{"compound": "TaPd₈", "space_group": "I4/mmm", "method": "DFT-HSE06", "volume of the conventional unit cell [Å³]": 270.3, "number of atoms in the cell": 18}
{"compound": "YIrGe", "space_group": "Pnma", "method": "DFT-r2SCAN", "volume of the conventional unit cell (12 atoms) [Å³]": 224.0, "volume per atom [Å³]": 18.67}
{"compound": "MgCdZnSe3", "space_group": "Imm2", "method": "DFT (LDA)", "volume of the conventional unit cell [Å³]": 301.5, "number of atoms in the cell": 12, "volume per atom [Å³]": 25.13}
{"compound": "Na₂ZnNi₃O₈", "space_group": "C2/m", "method": "r2SCAN+U", "volume of the conventional unit cell [Å³]": 309.1, "number of formula units Z": 2}
{"compound": "Si₃GeO₈", "space_group": "P3m1", "method": "DFT-PBE", "volume of the conventional unit cell (12 atoms) [Å³]": 223.0, "volume per atom [Å³]": 18.58}
{"compound": "Ge3Si3C2", "space_group": "P3m1", "method": "DFT-PBEsol", "volume of the conventional unit cell [Å³]": 120.6, "number of atoms in the cell": 8, "volume per atom [Å³]": 15.07}
{"compound": "TiMoC", "space_group": "P3m1", "method": "DFT-PBE", "volume of the conventional unit cell (Z = 1) [Å³]": 37.95, "volume per atom [Å³]": 12.65}
{"compound": "YScC", "space_group": "P2/m", "method": "HSE12s", "volume of the conventional unit cell [Å³]": 122.1, "number of formula units Z": 2}
{"compound": "TiTaSi₂", "space_group": "Pmm2", "method": "DFT-PBEsol", "volume of the conventional unit cell (4 atoms) [Å³]": 59.46, "volume per atom [Å³]": 14.86}
{"compound": "GaAl3N4", "space_group": "P3m1", "method": "DFT-PBE", "volume of the conventional unit cell [Å³]": 88.68, "number of formula units Z": 1}
{"compound": "BaTa₂Nb₂O₆", "space_group": "P4/mmm", "method": "DFT-r2SCAN", "volume of the conventional unit cell [Å³]": 143.2, "number of formula units Z": 1}
{"compound": "Ge₂SbAsF₁₀", "space_group": "P1", "method": "vdW-DF3-opt2", "volume of the conventional unit cell [Å³]": 222.5, "number of formula units Z": 1, "volume per atom [Å³]": 15.89}
{"compound": "Cd3Zn2Sn", "space_group": "P4/mmm", "method": "DFT-HSE06", "volume of the conventional unit cell [Å³]": 125.7, "number of formula units Z": 1}
{"compound": "Hf₃S₂Se₂Te₂", "space_group": "P3m1", "method": "DFT (LDA)", "volume of the conventional unit cell (9 atoms) [Å³]": 215.0}
{"compound": "Y₂CoRu₂", "space_group": "Immm", "method": "DFT-PBEsol", "volume of the conventional unit cell [Å³]": 187.2, "number of formula units Z": 2}
{"compound": "La₃SnO₂", "space_group": "I4/mmm", "method": "MACE-MPA-0 (machine-learned potential)", "volume of the conventional unit cell (Z = 2) [Å³]": 283.4}
{"compound": "PbSi₇C₈", "space_group": "F-43m", "method": "DFT-PBEsol", "volume of the conventional unit cell (Z = 4) [Å³]": 715.1}
{"compound": "WI₂Br₂", "space_group": "Cmmm", "method": "r2SCAN+U+rVV10", "volume of the conventional unit cell [Å³]": 331.8, "number of atoms in the cell": 10}
{"compound": "TiSn₃O₈", "space_group": "Immm", "method": "DFT-HSE06", "volume of the conventional unit cell [Å³]": 279.0, "number of atoms in the cell": 24, "volume per atom [Å³]": 11.62}
{"compound": "MoNiGa", "space_group": "I4mm", "method": "DFT (LDA)", "volume of the conventional unit cell [Å³]": 76.39, "number of formula units Z": 2}
{"compound": "Te₂Se", "space_group": "P-3m1", "method": "DFT-r2SCAN", "volume of the conventional unit cell [Å³]": 86.37, "number of atoms in the cell": 3}
{"compound": "NbZr2Zn3", "space_group": "P4/mmm", "method": "r2SCAN+rVV10", "volume of the conventional unit cell [Å³]": 104.1, "number of atoms in the cell": 6}
{"compound": "CdHgTe₂", "space_group": "P-4m2", "method": "DFT-PBEsol", "volume of the conventional unit cell (4 atoms) [Å³]": 138.2, "volume per atom [Å³]": 34.55}
{"compound": "Mg₃HgAu₂", "space_group": "P4/mmm", "method": "PET-OMat-S (machine-learned potential)", "volume of the conventional unit cell [Å³]": 114.7, "number of formula units Z": 1}